Q: What does r2SCAN meta-GGA give for IrNi2Zr in Pmmn, #59?
A: The magnetic moment is 0.1 μB per atom.

Q: What does PBEsol with spin–orbit coupling give for CaIrSn2 in Cmcm, #63?
A: The superconducting temperature at other mu star (0.10) is 0.10 K and the superconducting temperature at other mu star (0.16) is 0.00 K.

Q: What does r2SCAN meta-GGA give for TiW4 in C2/m, #12?
A: The bulk modulus is 269 GPa.

Task: estimate the EV93 result for Ag2Al2STe3 in P1, #1.
Answer: calculated band gap 1.7 eV

Task: estimate the DFT-LDA result for CdPb2S4Sn in C2/m, #12 (remark: doubtful: it includes the strain energy of another functional's geometry).
Answer: formation energy -0.6 eV per atom

Q: What does r2SCAN meta-GGA give for LaNb2O6 in C2/m, #12 (remark: metallic, and in good metals electrons carry most of the heat)?
A: The bulk over shear modulus is 2.19, the longitudinal sound speed is 6.28 km/s, the transverse sound speed is 3.35 km/s, the mean sound speed is 3.74 km/s, the Debye temperature is 459 K and the minimum lattice thermal conductivity is 1.2 W/(m K).

Task: estimate the r2SCAN meta-GGA result for Ag3MgSn in P21/m, #11.
Answer: spin polarisation of the current, negative for the minority spin 0.00 %, lowest plasma frequency of any direction 4.48 eV, highest plasma frequency of any direction 5.82 eV, resistivity times mean free path 16.2 10⁻¹⁶ Ω m², resistivity times mean free path, along the best axis 14.2 10⁻¹⁶ Ω m² and resistivity times mean free path, along the worst axis 20.8 10⁻¹⁶ Ω m²

Task: estimate the HSE06 hybrid DFT result for Cu3NaS4V in P-43m, #215.
Answer: calculated least direct gap 1.43 eV

Task: estimate the r2SCAN meta-GGA result for MoNi5Pt6 in Immm, #71.
Answer: mean Bader charge (Mo) 1.23 e, mean Bader charge (Ni) 0.35 e and mean Bader charge (Pt) -0.50 e

Task: estimate the r2SCAN+rVV10 result for IrNiSr2 in R3m, #160.
Answer: volume 30 Å³ per atom

Q: What does PET-OMAD-S (machine-learned potential) give for MgPtZr2 in P4mm, #99 (remark: without LO-TO splitting)?
A: The highest zone-center phonon is 283 cm⁻¹.

Task: estimate the r2SCAN meta-GGA result for Cs2F12Mg3Sc in R-3m, #166.
Answer: nearest neighbours (Mg–F) 1.96 Å, nearest neighbours (Sc–F) 2.01 Å and nearest neighbours (Cs–F) 3.21 Å